| crystal | symmetry | functional | result |
|---|---|---|---|
| Ga2MgSe2S2 | R-3m | r²SCAN+rVV10 | average vibrational frequency of the magnesium atoms 238 1/cm; average vibrational frequency of the gallium atoms 179 1/cm; average vibrational frequency of the selenium atoms 156 1/cm; average vibrational frequency of the sulfur atoms 252 1/cm |
| MnH6S4O16 | P21/c | r²SCAN+U+rVV10 | average vibrational frequency of the manganese atoms 184 1/cm; average vibrational frequency of the hydrogen atoms 1585 1/cm; average vibrational frequency of the sulfur atoms 678 1/cm; average vibrational frequency of the oxygen atoms 512 1/cm |